Heusler InPd2Lu / DFT (r2SCAN) / vibrational entropy (50 K) 30.0 J/(mol K) / vibrational entropy (100 K) 78.0 J/(mol K) / vibrational entropy (200 K) 140.4 J/(mol K) / vibrational entropy (298 K) 179.2 J/(mol K) / vibrational entropy (600 K) 248.0 J/(mol K) / vibrational entropy (1000 K) 298.8 J/(mol K)
ZrPu3Li4Se8 [R-3m, #166] / DFT (r2SCAN) / energy above hull 28 meV/atom / cohesive energy 4.31 eV/atom / states at Fermi level 0.70 per eV per atom / unenhanced Sommerfeld coefficient 26.6 mJ/(mol K²) / density 6.56 g/cm³ / formation energy with spin-orbit coupling -1.675 eV/atom
Pd2NiBa8 [C2/m, #12] / r²SCAN+rVV10 / energy above hull 78 meV/atom / cohesive energy 3.03 eV/atom / states at Fermi level 0.64 per eV per atom / unenhanced Sommerfeld coefficient 16.7 mJ/(mol K²) / density 4.40 g/cm³
ZnCaSe2 [Pmn2_1, #31] / r²SCAN+rVV10, harmonic / top of the phonon spectrum by r2SCAN 283 cm⁻¹ / vibrational entropy at 298 K by r2SCAN 148.4 J/(mol K) / most imaginary phonon (negative, or 0 if there is none) by r2SCAN 0 cm⁻¹ / root-mean-square displacement of Zn along one axis at 0 K by r2SCAN with dispersion forces 0.05104 Å / mean frequency of Zn's vibrations by r2SCAN 133 cm⁻¹ / mean force constant of Zn by r2SCAN 84 N/m
CaLaPt4 [F-43m] / DFT (r2SCAN) / energy above hull 0.0 meV/atom / cohesive energy 5.90 eV/atom / states at Fermi level 0.78 per eV per atom / unenhanced Sommerfeld coefficient 11.04 mJ/(mol K²) / density 13.73 g/cm³ / formation energy with spin-orbit coupling -1.085 eV/atom
RhLa2Si2 [C2/m, #12] / DFT (r2SCAN) / energy above hull 39 meV/atom / cohesive energy 5.45 eV/atom / states at Fermi level 0.79 per eV per atom / unenhanced Sommerfeld coefficient 9.30 mJ/(mol K²) / density 6.21 g/cm³
Rh5AgIn4 [P4/mmm] / DFT (r2SCAN) / energy above hull 40 meV/atom / cohesive energy 4.34 eV/atom / states at Fermi level 0.32 per eV per atom / unenhanced Sommerfeld coefficient 7.6 mJ/(mol K²) / density 11.04 g/cm³
NiPt8 [I4/mmm, #139] / PBEsol+DMFT / electronic heat capacity coefficient γ 51.291 mJ/(mol K²)
C18H14MnN8O4 [P-1, #2] / r²SCAN+rVV10 / isochoric heat capacity (50 K) 126 J/(mol K) / isochoric heat capacity (100 K) 256 J/(mol K) / isochoric heat capacity (200 K) 419 J/(mol K) / isochoric heat capacity (298 K) 536 J/(mol K) / isochoric heat capacity (600 K) 756 J/(mol K) / isochoric heat capacity (1000 K) 905 J/(mol K)
La2B8O15 [P2/c, #13] / DFT (r2SCAN) / vibrational entropy (50 K) 12 J/(mol K) / vibrational entropy (100 K) 52 J/(mol K) / vibrational entropy (200 K) 155 J/(mol K) / vibrational entropy (298 K) 262 J/(mol K) / vibrational entropy (600 K) 555 J/(mol K) / vibrational entropy (1000 K) 832 J/(mol K)
AlAu2La2 [C2/m, #12] / DFT (r2SCAN) / energy above hull 52 meV/atom / cohesive energy 4.46 eV/atom / states at Fermi level 0.83 per eV per atom / unenhanced Sommerfeld coefficient 9.80 mJ/(mol K²) / density 9.19 g/cm³ / formation energy with spin-orbit coupling -0.831 eV/atom
ZnRu2W [P4/mmm, #123] / PBEsol+DMFT / electronic heat capacity coefficient γ 5.364 mJ/(mol K²)